Computed values

* Ba2 Br6 Mn1 (P2$_1$/c): r²SCAN+U+rVV10 average electron effective mass 2.60 mₑ
* O4 Ru1 W1 (I4$_1$md): SevenNet-0 (machine-learned potential) lowest zone-center optical phonon frequency (negative if imaginary) 90.57 1/cm